Within Boltzmann equation in PET-MAD, on a structure that the potential relaxed and DFT didn't, TaLiS2 (P6_3/mmc) (temperature: 300) is found to have a relative weight of the Wigner coherence term in κ_lat at 300 K (BTE with an ML interatomic potential) of 3 %, a τ_4ph⁻¹/τ_tot⁻¹ for heat-carrying phonons at T = 300 K (machine-learned potential, Boltzmann equation) of 18 % and a phonon mean-free-path at a normalised accumulated thermal conductivity of 0.5 at 300 K (Peierls–Boltzmann equation, ML interatomic potential) of 19.0 nm.
Within r²SCAN, Ga2Mn6NbGe4 (P6/mmm) is found to have a net spin moment of 1.00 μB per atom.
Rb3(OH)3·2H2O (Pm) was studied in Slack's formula on r²SCAN+rVV10's elastic constants, where its lattice thermal conductivity estimated with the Slack equation at 300 K equals 0.4 W m⁻¹ K⁻¹.
Tl2(C3H6)(B12H12) (R3) was studied in r²SCAN, where its r2SCAN high-frequency relative permittivity equals 3.46.
InAuI4 (I-4) was studied in HSE, where its enthalpy of formation equals -0.45 eV/atom.
TaW2Nb (F-43m) was studied in PET-OMAD-S (machine-learned potential), where its lowest optical phonon frequency at Γ (imaginary shown as negative) equals 145.5 cm⁻¹.
Cu8B24S13 (P1) was studied in r²SCANh, where its calculated energy gap equals 1.88 eV.
AlGaN2 (P4/mmm) (+2.4% (001) biaxial strain) was studied in PBE+D3, where its strain energy per atom equals 11.81 meV/atom and its avg. in-plane stress (+ = tension) equals 8.407 GPa.